DFT results

We ran r2SCAN on orthorhombic La8CoNiRh2 (No. 65) and found that its formation energy relative to the convex hull is 66 meV atom⁻¹, its energy of cohesion is 4.63 eV per atom, its density of states at the Fermi level is 0.82 per eV per atom, its band value of the electronic specific heat coefficient is 23.3 mJ/(mol K²) and its density is 6.12 g cm⁻³.
We ran r2SCAN on hexagonal Cu3Zn (No. 194) and found that its formation energy relative to the convex hull is 0.0 meV atom⁻¹, its energy of cohesion is 3.36 eV per atom, its density of states at the Fermi level is 0.25 per eV per atom, its band value of the electronic specific heat coefficient is 2.36 mJ/(mol K²) and its density is 8.94 g cm⁻³.
When tetragonal La2HfPt3Ge4 (No. 115) is calculated with r2SCAN, the formation energy relative to the convex hull is 71 meV atom⁻¹, the energy of cohesion is 5.69 eV per atom, the density of states at the Fermi level is 0.38 per eV per atom, the band value of the electronic specific heat coefficient is 9.0 mJ/(mol K²), the density is 10.93 g cm⁻³ and the formation energy with SOC is -1.007 eV per atom.
When monoclinic CuAu2ZnGa (No. 11) is calculated with r2SCAN, the formation energy relative to the convex hull is 60 meV atom⁻¹, the energy of cohesion is 3.14 eV per atom, the density of states at the Fermi level is 0.23 per eV per atom, the band value of the electronic specific heat coefficient is 2.75 mJ/(mol K²), the density is 12.9 g cm⁻³ and the formation energy with SOC is -0.141 eV per atom.
We ran r2SCAN on rhombohedral Y3Fe2Ni7 (No. 166) and found that its formation energy relative to the convex hull is 6 meV atom⁻¹, its energy of cohesion is 4.82 eV per atom, its density of states at the Fermi level is 0.63 per eV per atom, its band value of the electronic specific heat coefficient is 17.9 mJ/(mol K²) and its density is 7.51 g cm⁻³.
When cubic Ti7SiN8 (No. 225) is calculated with r2SCAN, the formation energy relative to the convex hull is 175 meV atom⁻¹, the energy of cohesion is 6.40 eV per atom, the density of states at the Fermi level is 0.48 per eV per atom, the band value of the electronic specific heat coefficient is 18.1 mJ/(mol K²) and the density is 5.32 g cm⁻³.
When Sc3Zn2Sn (Cmmm) is calculated with r2SCAN, the formation energy relative to the convex hull is 91 meV atom⁻¹, the energy of cohesion is 3.52 eV per atom, the density of states at the Fermi level is 0.56 per eV per atom, the band value of the electronic specific heat coefficient is 7.86 mJ/(mol K²), the density is 5.37 g cm⁻³ and the formation energy with SOC is -0.471 eV per atom.
We ran r2SCAN on tetragonal Fe2AlSi (No. 123) and found that its formation energy relative to the convex hull is 44 meV atom⁻¹, its energy of cohesion is 4.63 eV per atom, its density of states at the Fermi level is 0.63 per eV per atom, its band value of the electronic specific heat coefficient is 5.96 mJ/(mol K²) and its density is 6.47 g cm⁻³.